Simulation summary

francium lithium aluminum fluoride (Fr2LiAlF6) (#164), cesium-for-francium substitution, on 1 of 6 sublattice sites by DFT-HSE06 (remark: doubtful: the cell isn't fully relaxed) => theoretical largest energy gap near the Fermi level 8.568 eV, theoretical E_LUMO − E_HOMO 8.568 eV
potassium lanthanum titanium oxide (KLaTi2O6) (#123) by mBJ => theoretical largest energy gap near the Fermi level 2.880 eV, theoretical E_LUMO − E_HOMO 2.880 eV